Computed values

When Ti6O (space group P-31m, No. 162) (-2% strain applied along the [11-20] axis) is calculated with r2SCAN meta-GGA, the lowest ω_opt(Γ) (< 0 if imaginary) is 152.0 cm⁻¹.
When CdHgS2 (space group Pmc21, No. 26) is calculated with PET-OMat-S (machine-learned potential), the lowest ω_opt(Γ) (< 0 if imaginary) is 24.81 cm⁻¹.
We ran r2SCAN meta-GGA on Na2TeBr4I2 (space group C2/m) and found that its lowest ω_opt(Γ) (< 0 if imaginary) is 28.86 cm⁻¹, its mean high-frequency relative permittivity is 4.388 and its polarization-averaged long-wavelength refractive index is 2.095.
We ran PET-OMat-S (machine-learned potential) on InVO4 (space group Cmcm, No. 63) ([010]–[001] shear strain: +0.75%) and found that its lowest ω_opt(Γ) (< 0 if imaginary) is 100.1 cm⁻¹.
We ran DFT (PBEsol) on gamma-MoC ((0001) biaxial strain, ε = +2%) and found that its lowest ω_opt(Γ) (< 0 if imaginary) is 529.5 cm⁻¹.
We ran MACE-MPA-0 (machine-learned potential) on ScZn3InO6 (space group R3m, No. 160) and found that its lowest ω_opt(Γ) (< 0 if imaginary) is 53.59 cm⁻¹.
When Nb2RuCu (space group P4/mmm, No. 123) is calculated with r2SCAN meta-GGA, the lowest ω_opt(Γ) (< 0 if imaginary) is 135.2 cm⁻¹.
We ran DFT-LDA on tau-MnAl and found that its lowest ω_opt(Γ) (< 0 if imaginary) is 298.8 cm⁻¹.